DFT results

Compound	Space group	Method	Result
Cu3La4O12Ru	P-1	r2SCAN	cell volume V (Z = 1) 242.6 Å³
CaPd4Sn2	I4/mcm	PBEsol	cell volume V (Z = 4) 537.4 Å³; volume per atom 19.19 Å³
CsAlTe2	I4/mcm	r2SCAN+rVV10	cell volume V (16 atoms) 584.6 Å³; volume per atom 36.54 Å³
1T-niobium disulfide	-	BEEF-vdW	cell volume V 63.00 Å³; number of formula units Z 1; volume per atom 21.00 Å³
Ni3PtY4	I4/mmm	SevenNet-l3i5 (machine-learned potential)	cell volume V 647.8 Å³; number of atoms in the cell 32
FeCoPtNi	Pmmm	PBEsol	cell volume V (Z = 1) 47.66 Å³
Br8H2OsRb	P-1	r2SCAN+rVV10	cell volume V 325.9 Å³; number of atoms in the cell 12; volume per atom 27.16 Å³
C5H8O3	C2/c	rVV10	cell volume V 531.8 Å³; number of atoms in the cell 64; volume per atom 8.310 Å³
GeCSn14	F-43m	PBEsol	cell volume V 1991 Å³; number of formula units Z 4
Pd4SbSi	Pnma	r2SCAN	cell volume V 386.2 Å³; number of formula units Z 4
CuInO3SeSr2	P4/nmm	HSE06	cell volume V 270.3 Å³; number of formula units Z 2
BrISc	P-1	r2SCAN+rVV10	cell volume V 182.0 Å³; number of formula units Z 2; volume per atom 30.33 Å³